PET-MAD-S 1.6 (machine-learned potential) run on Pt3Al (Pm-3m), -2% biaxial strain in the (111) plane finished: energy relative to the unstrained cell = 15.61 meV/atom, mean in-plane stress, positive in tension = -8.819 GPa
DFT (r2SCAN) run on AgReF6 (R-3) finished: nearest neighbours (Re–F) = 1.90 Å, nearest neighbours (Ag–F) = 2.43 Å
r²SCAN+rVV10 run on C14H40Si6 (P-1) finished: distance to the next valence band = 0.11 eV
BEEF-vdW run on Al4CuPd2 (P4/mmm), gallium incorporated on the aluminum sublattice, 1 out of 16 (remark: doubtful: it includes the strain energy of another functional's geometry) finished: substitution energy = 0.4 eV
DFT (r2SCAN) run on ZrCdRbF7 (Cmcm), (010) surface, outermost layer half a plane of Rb, subsurface F, from the bulk band edges finished: surface electron affinity = 1.2 eV
DFT (r2SCAN) run on PdTl2Br4 (P4/mmm), neutral thallium on the palladium site, simulation box of 28 atoms finished: mean outward shift of the defect site's first shell of neighbours = 0.267 Å, largest shift of a host atom = 0.286 Å
r²SCAN+rVV10 run on ilmenite-type CaSnO3(01-12)/KNbO3(100) interface, fit 2 finished: work of separation = 0.848 J/m², shortest distance across = 2.30 Å, interface dipole = 1.04 eV
DFT (r2SCAN) run on Zn2AgF6 (C2/m) finished: Curie Weiss temperature = -29 K